Calculated properties

r2SCAN meta-GGA gives Pt2La (space group Cmcm, No. 63) a cell volume V of 254.4 Å³ and a number of atoms in the cell of 12.
r2SCAN meta-GGA gives Al2CuRu (space group Cmme, No. 67) a cell volume V (16 atoms) of 210.9 Å³ and a volume per atom of 13.18 Å³.
DFT-LDA predicts that AlSb has a cell volume V (8 atoms) of 227.2 Å³.
DFT-LDA predicts that SnCuNi2 (space group Fm-3m, No. 225) has a cell volume V of 199.4 Å³ and a number of formula units Z of 4.
DFT (PBEsol) gives Ti2ZrSiO8 (space group Cmmm, No. 65) a cell volume V (24 atoms) of 245.7 Å³ and a volume per atom of 10.24 Å³.
DFT (PBEsol) predicts that Bi2O2Se (space group I4/mmm) has a cell volume V of 182.4 Å³, a number of formula units Z of 2 and a volume per atom of 18.24 Å³.
vdW-DF predicts that AlPdAg2 (space group F-43m, No. 216) has a cell volume V of 276.8 Å³, a number of atoms in the cell of 16 and a volume per atom of 17.30 Å³.
vdW-DF3-opt2 gives ordered PbSe0.25Te0.75 (space group Pmmm, No. 47) a cell volume V (8 atoms) of 265.0 Å³ and a volume per atom of 33.13 Å³.